When LaPbO2Br (space group I4mm) is calculated with SCAN, the unit cell volume is 218.9 Å³ and the number of formula units Z is 2.
We ran GGA-PBEsol on Ni5Co2Fe5 (space group C2/m) and found that its unit cell volume (Z = 2) is 257.7 Å³ and its volume per atom is 10.74 Å³.
We ran PBE+D3(BJ) on wurtzite cadmium selenide and found that its unit cell volume is 113.8 Å³, its number of atoms in the cell is 4 and its volume per atom is 28.44 Å³.
We ran r2SCAN+D3(BJ) on ordered GaP0.75As0.25 (space group Cm) and found that its unit cell volume (16 atoms) is 328.9 Å³.
We ran r2SCAN+rVV10 on C8H5KO4 (space group Pca21) and found that its unit cell volume is 784.8 Å³ and its number of atoms in the cell is 72.
We ran GGA-PBEsol on In4NSb3 (space group I222) and found that its unit cell volume is 376.3 Å³ and its number of formula units Z is 2.
We ran r²SCAN on Cu3Sc4 (space group R-3m) and found that its unit cell volume (hexagonal axes) is 392.8 Å³, its number of atoms in the cell is 21 and its volume per atom is 18.71 Å³.
When Ni2CoSi6 (space group I4/mmm) is calculated with GGA-PBE, the unit cell volume (Z = 2) is 236.0 Å³ and the volume per atom is 13.11 Å³.
When InSbTeSSe (space group Pm) is calculated with optB88-vdW, the unit cell volume is 321.5 Å³ and the number of atoms in the cell is 10.
When Pd2UGe2 (space group I4/mmm) is calculated with r²SCAN, the unit cell volume (Z = 2) is 184.9 Å³.
We ran HSE on KAs3O6 (space group I-4) and found that its unit cell volume (Z = 4) is 924.0 Å³.
We ran GGA-PBEsol on Sc5InN6 (space group P2/m) and found that its unit cell volume is 136.5 Å³ and its number of atoms in the cell is 12.
We ran optB88-vdW on SbTe4 (space group P4/mcc) and found that its unit cell volume is 346.4 Å³, its number of formula units Z is 2 and its volume per atom is 34.64 Å³.
When potarite (PdHg) (space group P4/mmm) is calculated with DFT-LDA, the unit cell volume (2 atoms) is 32.88 Å³.
When InPu (space group P4/mmm) is calculated with PBEsol+D3(BJ)-ATM, the unit cell volume (2 atoms) is 44.43 Å³.
When M'-terbium tantalate is calculated with GGA-PBE, the unit cell volume (Z = 2) is 152.2 Å³.
We ran r2SCAN+SOC on CdHf (space group P4/nmm) and found that its unit cell volume (4 atoms) is 85.14 Å³.
We ran GGA-PBEsol on Sn2Cu3Ag3 (space group Pm) and found that its unit cell volume is 130.0 Å³ and its number of formula units Z is 1.
When Tl3SbAs2Te6 (space group C2/m) is calculated with r²SCAN, the unit cell volume (Z = 2) is 769.1 Å³.
We ran PET-OMat-S (machine-learned potential) on NiNb (space group P4/nmm) and found that its unit cell volume is 58.78 Å³, its number of formula units Z is 2 and its volume per atom is 14.70 Å³.
We ran SevenNet-l3i5 (machine-learned potential) on HfZr2PbO8 (space group I-42m) and found that its unit cell volume (24 atoms) is 287.2 Å³.
When Ir3Zn (space group P4/mmm) is calculated with GGA-PBEsol, the unit cell volume is 55.51 Å³ and the number of formula units Z is 1.
When BiHgCs (space group Cmcm) is calculated with r2SCAN+rVV10, the unit cell volume is 541.1 Å³ and the number of atoms in the cell is 12.
When Zn5AuTi6 (space group Cmmm) is calculated with r²SCAN, the unit cell volume is 374.6 Å³, the number of formula units Z is 2 and the volume per atom is 15.61 Å³.
When Ag2RbSbS4 (space group P3221) is calculated with r²SCAN, the unit cell volume (24 atoms) is 645.4 Å³ and the volume per atom is 26.89 Å³.
When stishovite (SiO2) (space group P42/mnm) is calculated with SCAN, the unit cell volume (6 atoms) is 46.60 Å³ and the volume per atom is 7.767 Å³.
When TcClF3 (space group Cmmm) is calculated with r2SCAN+rVV10, the unit cell volume (20 atoms) is 322.6 Å³.
When W2RuAl5 (space group P4/mmm) is calculated with PET-MAD-S 1.6 (machine-learned potential), the unit cell volume is 118.3 Å³ and the number of formula units Z is 1.
When Sn2InNa (space group P212121) is calculated with r²SCAN, the unit cell volume is 480.0 Å³ and the number of formula units Z is 4.
When MnLa2Ba2O6 (space group I4/mmm) is calculated with GGA-PBEsol, the unit cell volume (Z = 2) is 361.4 Å³.
When CaSrSbI (space group R3m) is calculated with PET-OMAD-S (machine-learned potential), the unit cell volume (hexagonal axes, Z = 3) is 428.6 Å³.
We ran r²SCAN on Ag3AuZn (space group C2/m) and found that its unit cell volume (20 atoms) is 333.6 Å³.